Computed values

DFT-PBEsol predicts that an Ir dopant on a Pt site (4-fold site) in Y2Pt3CuGe4 [C222, no. 21] (1 in 9) has a DOS within ~0.4 eV of E_F of 0.456 states/eV per atom.
r2SCAN+U shifted to the HSE06 gap predicts that MgMn4Si8O22 [P-1, no. 2] has a calculated absorption onset energy minus bandgap of 0.08 eV, a direct absorption onset at α = 10 μm⁻¹ of 1.63 eV, an α_direct at λ = 589 nm of 0.00 per μm and a η_max of an ideal 0.5 μm thick solar cell (direct transitions only) of 14.3 %.
DD-PBE0 gives brownmillerite-type Sr2In2O5 (-1.2% biaxial strain in the (100) plane) a calculated band gap E_g of 3.06 eV.
hybrid DFT (HSE06) gives Rb3La3USe8 [R-3m, no. 166] a calculated band gap E_g of 2.61 eV.